Calculated properties

According to DFT (r2SCAN), RbCu3O2 in No. 164 has a conventional cell volume (6 atoms) of 116.8 Å³.
At the DFT-PBEsol level, potassium bismuth sulfide in No. 164 shows a volume of the conventional unit cell of 107.1 Å³ and a number of formula units Z of 1.
According to DFT-PBEsol, SrCo2Ga2 in No. 139 has a unit cell volume (10 atoms) of 173.3 Å³.
According to PET-MAD-S 1.6 (machine-learned potential), PdGe in Cmcm has a unit-cell volume (8 atoms) of 135.7 Å³.